Calculated properties

crystal & symmetry & case & method & result \\
\hline
monoclinic Na$_{2}$BeGeSe$_{2}$S$_{2}$ & C2 & - & DFT (PBEsol) & mean atomic volume 22.0 A^3/atom \\
orthorhombic NbSi (1 1 1) & Cmcm & - & r2SCAN meta-GGA & surface energy σ 1.40 J/m² \\
rhombohedral PbNi(SeO$_{4}$)$_{2}$ & R$\bar{3}$ & - & r2SCAN+U shifted to the HSE06 gap & n(E ⊥ c) at 589 nm 2.02; real part of the refractive index for E ∥ c at 589 nm 1.95 \\
rhombohedral Ce$_{2}$Co$_{15}$Al$_{2}$ & R$\bar{3}$m & - & r2SCAN meta-GGA & elastic constant C$_{11}$ 243 GPa; elastic constant C$_{12}$ 132 GPa; elastic constant C$_{13}$ 93.2 GPa; elastic constant C$_{33}$ 260 GPa; elastic constant C$_{44}$ 41.1 GPa; elastic constant C$_{14}$ -15.0 GPa \\
monoclinic MnZr$_{2}$TaO$_{8}$ & C2/m & - & r2SCAN+U & magnetic polarization J 0.32 T \\
tetragonal BaPr$_{2}$PdO$_{5}$ & P4/mbm & - & PBEsol, with HSE06's band energies & weighted electron mobility μ(m*$_{DOS}$/m$_{e}$)^(3/2) 36 cm²/(V s); μ$_{e}$ ∥ c in a uniaxial crystal 1 cm²/(V s) \\
(100)-oriented CaH$_{4}$Pt surface & Immm & 9.6 Å thick film & HSE06 hybrid DFT & film thickness (nucleus to nucleus) 8.166 Å; separation of the closest pair of atoms 1.634 Å \\
tetragonal RhPdGaAl & P4mm & - & r2SCAN meta-GGA & electric field gradient V$_{zz}$ at Ga -2.70 ×10²¹ V/m²; η$_{Q}$(Ga) 0.00; Ga quadrupolar coupling magnitude 11.2 MHz; highest-frequency Ga NQR line 5.59 MHz; electric field gradient V$_{zz}$ at Al -0.04 ×10²¹ V/m²; η$_{Q}$(Al) 0.00 \\